DFT results

With r2SCAN + spin-orbit coupling, we obtain for C5H6N10O in P-1 a valence-band spin splitting Δ_v of 0.00 meV, a valence-band spin-splitting strength α_v of 0.00 eV Å, a conduction-band spin splitting Δ_c of 0.00 meV and a CB spin-splitting coefficient α of 0.00 eV Å.
Calculations on Cr2ZnSrO8 in R-3 with r2SCAN + spin-orbit coupling yield a valence-band spin splitting Δ_v of 0.00 meV, a valence-band spin-splitting strength α_v of 0.00 eV Å, a conduction-band spin splitting Δ_c of 0.00 meV and a CB spin-splitting coefficient α of 0.00 eV Å.
With r2SCAN + spin-orbit coupling, we obtain for Ga2Te2Se in Imm2 a valence-band spin splitting Δ_v of 10 meV, a valence-band spin-splitting strength α_v of 0.49 eV Å and a conduction-band spin splitting Δ_c of 7 meV.
Calculations on Na2CsBN2 in I4/mmm with r2SCAN + spin-orbit coupling yield a valence-band spin splitting Δ_v of 0.00 meV, a valence-band spin-splitting strength α_v of 0.00 eV Å, a conduction-band spin splitting Δ_c of 0.00 meV and a CB spin-splitting coefficient α of 0.00 eV Å.
Calculations on gamma-NaAsSe2 in Pc with r2SCAN + spin-orbit coupling yield a valence-band spin splitting Δ_v of 6 meV, a valence-band spin-splitting strength α_v of 0.15 eV Å and a conduction-band spin splitting Δ_c of 0.00 meV.
Calculations on CoAgS2 in R3m with r2SCAN + spin-orbit coupling yield a valence-band spin splitting Δ_v of 0.00 meV, a valence-band spin-splitting strength α_v of 0.06 eV Å and a conduction-band spin splitting Δ_c of 4 meV.
With r2SCAN + spin-orbit coupling, we obtain for C4H4KN3O5 in P2_1/c a valence-band spin splitting Δ_v of 0.00 meV, a valence-band spin-splitting strength α_v of 0.00 eV Å, a conduction-band spin splitting Δ_c of 0.00 meV and a CB spin-splitting coefficient α of 0.00 eV Å.
With r2SCAN + spin-orbit coupling, we obtain for CaTlLiF6 in P4_2nm a valence-band spin splitting Δ_v of 14 meV, a valence-band spin-splitting strength α_v of 0.13 eV Å and a conduction-band spin splitting Δ_c of 0.00 meV.
Calculations on zinc metavanadate in P-31m with r2SCAN + spin-orbit coupling yield a valence-band spin splitting Δ_v of 0.00 meV, a valence-band spin-splitting strength α_v of 0.00 eV Å, a conduction-band spin splitting Δ_c of 0.00 meV and a CB spin-splitting coefficient α of 0.00 eV Å.
With r2SCAN + spin-orbit coupling, we obtain for C16H11N3 in P-1 a valence-band spin splitting Δ_v of 0.00 meV, a valence-band spin-splitting strength α_v of 0.00 eV Å, a conduction-band spin splitting Δ_c of 0.00 meV and a CB spin-splitting coefficient α of 0.00 eV Å.
Calculations on indium fluoride in Im-3 with r2SCAN + spin-orbit coupling yield a valence-band spin splitting Δ_v of 0.00 meV, a valence-band spin-splitting strength α_v of 0.00 eV Å, a conduction-band spin splitting Δ_c of 0.00 meV and a CB spin-splitting coefficient α of 0.00 eV Å.
Calculations on PtCsAtO6 in P312 with r2SCAN + spin-orbit coupling yield a valence-band spin splitting Δ_v of 140 meV and a conduction-band spin splitting Δ_c of 260 meV.
Calculations on Bi2LuLiCs2 in Ibam with r2SCAN + spin-orbit coupling yield a valence-band spin splitting Δ_v of 0.00 meV, a valence-band spin-splitting strength α_v of 0.00 eV Å, a conduction-band spin splitting Δ_c of 0.00 meV and a CB spin-splitting coefficient α of 0.00 eV Å.
With r2SCAN + spin-orbit coupling, we obtain for KRbSiSe3 in C2/m a valence-band spin splitting Δ_v of 0.00 meV, a valence-band spin-splitting strength α_v of 0.00 eV Å, a conduction-band spin splitting Δ_c of 0.00 meV and a CB spin-splitting coefficient α of 0.00 eV Å.
Calculations on BiSr3P in Pnma with r2SCAN + spin-orbit coupling yield a valence-band spin splitting Δ_v of 0.00 meV, a valence-band spin-splitting strength α_v of 0.00 eV Å, a conduction-band spin splitting Δ_c of 0.00 meV and a CB spin-splitting coefficient α of 0.00 eV Å.
With r2SCAN + spin-orbit coupling, we obtain for Al5P3Se3 in Pmm2 a valence-band spin splitting Δ_v of 0.00 meV and a conduction-band spin splitting Δ_c of 0.00 meV.
Calculations on AcCs5O4 in C2/m with r2SCAN + spin-orbit coupling yield a valence-band spin splitting Δ_v of 0.00 meV, a valence-band spin-splitting strength α_v of 0.00 eV Å, a conduction-band spin splitting Δ_c of 0.00 meV and a CB spin-splitting coefficient α of 0.00 eV Å.
With r2SCAN + spin-orbit coupling, we obtain for Be2SrTl2F8 in C2 a valence-band spin splitting Δ_v of 4 meV and a conduction-band spin splitting Δ_c of 130 meV.
Calculations on thortveitite-type cadmium pyroarsenate with r2SCAN + spin-orbit coupling yield a valence-band spin splitting Δ_v of 0.00 meV, a valence-band spin-splitting strength α_v of 0.00 eV Å, a conduction-band spin splitting Δ_c of 0.00 meV and a CB spin-splitting coefficient α of 0.00 eV Å.
With r2SCAN + spin-orbit coupling, we obtain for ScBa2Cl7 in P2_1 a valence-band spin splitting Δ_v of 0.00 meV and a conduction-band spin splitting Δ_c of 0.00 meV.
Calculations on SnBa4As4 in P4_2/nmc with r2SCAN + spin-orbit coupling yield a valence-band spin splitting Δ_v of 0.00 meV, a valence-band spin-splitting strength α_v of 0.00 eV Å, a conduction-band spin splitting Δ_c of 0.00 meV and a CB spin-splitting coefficient α of 0.00 eV Å.
Calculations on B2TeO6 in P21/c with r2SCAN + spin-orbit coupling yield a valence-band spin splitting Δ_v of 0.00 meV, a valence-band spin-splitting strength α_v of 0.00 eV Å, a conduction-band spin splitting Δ_c of 0.00 meV and a CB spin-splitting coefficient α of 0.00 eV Å.
Calculations on CsC2N5 in C2/c with r2SCAN + spin-orbit coupling yield a valence-band spin splitting Δ_v of 0.00 meV, a valence-band spin-splitting strength α_v of 0.00 eV Å, a conduction-band spin splitting Δ_c of 0.00 meV and a CB spin-splitting coefficient α of 0.00 eV Å.
With r2SCAN + spin-orbit coupling, we obtain for Sr3GeAs4 in Pnma a valence-band spin splitting Δ_v of 0.00 meV, a valence-band spin-splitting strength α_v of 0.00 eV Å, a conduction-band spin splitting Δ_c of 0.00 meV and a CB spin-splitting coefficient α of 0.00 eV Å.
With r2SCAN + spin-orbit coupling, we obtain for terlinguaite (Hg2OCl) a valence-band spin splitting Δ_v of 0.00 meV, a valence-band spin-splitting strength α_v of 0.00 eV Å, a conduction-band spin splitting Δ_c of 0.00 meV and a CB spin-splitting coefficient α of 0.00 eV Å.
Calculations on Y2As4O9 in P-1 with r2SCAN + spin-orbit coupling yield a valence-band spin splitting Δ_v of 0.00 meV, a valence-band spin-splitting strength α_v of 0.00 eV Å, a conduction-band spin splitting Δ_c of 0.00 meV and a CB spin-splitting coefficient α of 0.00 eV Å.
With r2SCAN + spin-orbit coupling, we obtain for K4Rb3O2I3 in Immm a valence-band spin splitting Δ_v of 0.00 meV, a valence-band spin-splitting strength α_v of 0.00 eV Å, a conduction-band spin splitting Δ_c of 0.00 meV and a CB spin-splitting coefficient α of 0.00 eV Å.
With r2SCAN + spin-orbit coupling, we obtain for C14H24N2O16S2 in P-1 a valence-band spin splitting Δ_v of 0.00 meV, a valence-band spin-splitting strength α_v of 0.00 eV Å, a conduction-band spin splitting Δ_c of 0.00 meV and a CB spin-splitting coefficient α of 0.00 eV Å.
Calculations on CdInF5 in C2/c with r2SCAN + spin-orbit coupling yield a valence-band spin splitting Δ_v of 0.00 meV, a valence-band spin-splitting strength α_v of 0.00 eV Å, a conduction-band spin splitting Δ_c of 0.00 meV and a CB spin-splitting coefficient α of 0.00 eV Å.
With r2SCAN + spin-orbit coupling, we obtain for KSb4O6I in P6/mmm a valence-band spin splitting Δ_v of 0.00 meV, a valence-band spin-splitting strength α_v of 0.00 eV Å, a conduction-band spin splitting Δ_c of 0.00 meV and a CB spin-splitting coefficient α of 0.00 eV Å.
With r2SCAN + spin-orbit coupling, we obtain for trigonal selenium in P3_121 a valence-band spin splitting Δ_v of 19 meV and a conduction-band spin splitting Δ_c of 4 meV.
Calculations on C14H10ClN3S2 in P2_1 with r2SCAN + spin-orbit coupling yield a valence-band spin splitting Δ_v of 0.00 meV and a conduction-band spin splitting Δ_c of 0.00 meV.